Task: estimate the r²SCAN result for Zr2NiPdCu2Al2 (P-4m2).
Answer: L* value 70, a* value 2, b* coordinate in CIELAB colour space -2 and chroma in the CIE L*a*b* colour space 3

Task: estimate the r²SCAN result for ScCa2S3 (P-3m1, No. 164).
Answer: L* value 31, a* value 25, b* coordinate in CIELAB colour space -16 and chroma in the CIE L*a*b* colour space 30

Task: estimate the r²SCAN result for IrMg3Ca2 (P63/mmc, No. 194).
Answer: L* value 82, a* value -1, b* coordinate in CIELAB colour space -2 and chroma in the CIE L*a*b* colour space 2

Task: estimate the r²SCAN result for Mg6In5Bi (Cmmm).
Answer: L* value 91, a* value -1, b* coordinate in CIELAB colour space -1 and chroma in the CIE L*a*b* colour space 2

Task: estimate the r²SCAN result for Ga3AgCa (Cmcm, No. 63).
Answer: L* value 81, a* value -1, b* coordinate in CIELAB colour space 3 and chroma in the CIE L*a*b* colour space 3

Task: estimate the r²SCAN result for AlPtNiMn (I-4m2, No. 119).
Answer: L* value 75, a* value 3, b* coordinate in CIELAB colour space 3 and chroma in the CIE L*a*b* colour space 4

Task: estimate the r²SCAN result for PrMn2Si2 (I4/mmm).
Answer: L* value 76, a* value -5, b* coordinate in CIELAB colour space 3 and chroma in the CIE L*a*b* colour space 6

Q: What does r2SCAN+rVV10 give for SrY4Se5 (C2/m)?
A: The L* value is 74, the a* value is 7, the b* coordinate in CIELAB colour space is 60 and the chroma in the CIE L*a*b* colour space is 61.

Task: estimate the r²SCAN result for Mn2CrB4 (Immm, No. 71).
Answer: L* value 77, a* value 0.00, b* coordinate in CIELAB colour space 4 and chroma in the CIE L*a*b* colour space 4

Task: estimate the r²SCAN result for Pd7Ca (Fm-3m, No. 225).
Answer: L* value 82, a* value 0.00, b* coordinate in CIELAB colour space 5 and chroma in the CIE L*a*b* colour space 5

Q: What does r²SCAN give for Ga16Rh3Y4 (P4/mmm, No. 123)?
A: The L* value is 81, the a* value is 1, the b* coordinate in CIELAB colour space is 1 and the chroma in the CIE L*a*b* colour space is 1.

Q: What does r2SCAN+rVV10 give for Ni2TaTe2 (Pnma, No. 62)?
A: The L* value is 74, the a* value is 1, the b* coordinate in CIELAB colour space is 2 and the chroma in the CIE L*a*b* colour space is 2.

Q: What does r²SCAN give for Fe3HfGe2 (P63/mmc, No. 194)?
A: The L* value is 78, the a* value is 2, the b* coordinate in CIELAB colour space is 6 and the chroma in the CIE L*a*b* colour space is 6.

Task: estimate the r²SCAN result for Sr2MgAg (P4/mmm).
Answer: L* value 75, a* value -3, b* coordinate in CIELAB colour space -10 and chroma in the CIE L*a*b* colour space 10

Task: estimate the r²SCAN result for AuNb4Ta (P2/m, No. 10).
Answer: L* value 83, a* value 0.00, b* coordinate in CIELAB colour space 5 and chroma in the CIE L*a*b* colour space 5

Q: What does r²SCAN give for HgRu2Y3 (P4/mmm, No. 123)?
A: The L* value is 76, the a* value is -1, the b* coordinate in CIELAB colour space is 10 and the chroma in the CIE L*a*b* colour space is 10.